DFT (r2SCAN) run on tantalum oxide Ta₃O₄ (space group P-1) finished: cell volume V (Z = 2) = 181.2 Å³
r²SCAN+rVV10 run on sodium actinium copper oxide NaAc₂Cu₃O₆ (space group C2/m) finished: cell volume V (Z = 2) = 325.9 Å³
DFT-PBEsol run on TiAuCuIn (space group F-43m) finished: cell volume = 260.6 Å³, number of atoms in the cell = 16
DFT (r2SCAN) run on MnP-type WP (space group Pnma) finished: cell volume V = 116.3 Å³, number of formula units Z = 4
DFT (r2SCAN) run on Na₂CO₃ (space group C2/c) finished: cell volume = 338.6 Å³, number of formula units Z = 4
DFT-PBEsol run on L12 TaIr3 (space group Pm-3m) finished: cell volume = 58.55 Å³, number of atoms in the cell = 4
rVV10+SOC run on LaRuIrAsP (space group C2221) finished: unit-cell volume (20 atoms) = 386.7 Å³, volume per atom = 19.33 Å³
DFT (r2SCAN) run on ZrMo2CN2 (space group Imm2) finished: conventional cell volume (Z = 2) = 133.1 Å³
DFT (r2SCAN) run on lanthanum lutetium oxide LaLuO₃ (space group P2₁/m) finished: volume of the conventional unit cell = 145.1 Å³, number of formula units Z = 2
revTPSS run on ZrWGe (space group P4/nmm) finished: unit-cell volume (6 atoms) = 104.4 Å³
PET-MAD-S 1.6+D3(BJ) (machine-learned potential) run on InGa₅P₃Sb₃ (space group P3m1) finished: unit cell volume (Z = 1) = 298.8 Å³
DFT-PBEsol run on PdTeSe (space group Pmn2₁) finished: unit cell volume = 134.8 Å³, number of formula units Z = 2
DFT (r2SCAN) run on iridium silicide Ir₄Si₅ (space group P2₁/m) finished: volume of the conventional unit cell (Z = 2) = 260.8 Å³, volume per atom = 14.49 Å³
BEEF-vdW run on zinc bromide ZnBr₂ (space group P-3m1) finished: unit-cell volume (3 atoms) = 84.19 Å³
r²SCAN+rVV10 run on BaCu₂SiTe₄ (space group P3₁21) finished: volume of the conventional unit cell = 708.5 Å³, number of formula units Z = 3
DFT (r2SCAN) run on nickel tungsten oxide NiW₂O₆ (space group P4₂/mnm) finished: unit-cell volume = 192.2 Å³, number of atoms in the cell = 18, volume per atom = 10.68 Å³
DFT-PBE run on GaAl (space group R-3m) finished: unit cell volume (hexagonal axes, 6 atoms) = 105.8 Å³
PET-OMat-S (machine-learned potential) run on Pb₄ZnCdSn₂Te₈ (space group I4/mmm) finished: cell volume V (32 atoms) = 1062 Å³
DFT (r2SCAN) run on intermetallic Ag₇Pb₃ (space group C2/m) finished: volume of the unit cell (Z = 2) = 416.1 Å³
DFT-PBEsol run on intermetallic TaTi₆ (space group I4/mmm) finished: unit cell volume (Z = 2) = 233.3 Å³
DFT-PBEsol run on gallium aluminum nitride Ga₂AlN₃ (space group Cc) finished: unit cell volume = 265.5 Å³, number of formula units Z = 4, volume per atom = 11.06 Å³
r²SCAN+SOC run on intermetallic BaIn₂Ga₂ (space group I4/mmm) finished: unit-cell volume = 258.7 Å³, number of formula units Z = 2
PET-OMat-S (machine-learned potential) run on gold copper germanide AuCu₃Ge₄ (space group P2/m) finished: unit cell volume = 136.2 Å³, number of formula units Z = 1, volume per atom = 17.02 Å³
DFT (r2SCAN) run on L11 PtCu (space group R-3m) finished: conventional cell volume (hexagonal axes) = 81.60 Å³, number of atoms in the cell = 6
DFT (LDA) run on BaAgAlH6 (space group F-43m) finished: cell volume V = 443.3 Å³, number of formula units Z = 4
PBE+D4 run on Cs (space group Im-3m) finished: volume of the unit cell (2 atoms) = 237.0 Å³
DFT (r2SCAN) run on CsCdPdF6 (space group Imma) finished: cell volume = 649.1 Å³, number of atoms in the cell = 36
hybrid DFT (HSE06) run on In₂GaAsTe₃ (space group Pmm2) finished: unit cell volume (Z = 1) = 228.5 Å³, volume per atom = 32.65 Å³
DFT (LDA) run on lanthanum zinc nitride La₃ZnN (space group P4/mmm) finished: cell volume (5 atoms) = 116.6 Å³
r²SCAN+U+rVV10 run on Cu(HSeO₃)₂·2H₂O (space group P2₁/c) finished: cell volume (34 atoms) = 340.7 Å³
PBE+rVV10L run on intermetallic CrGa₄ (space group Im-3m) finished: unit cell volume = 179.0 Å³, number of formula units Z = 2
MS2 run on CeN (space group Fm-3m) finished: volume of the conventional unit cell = 128.1 Å³, number of atoms in the cell = 8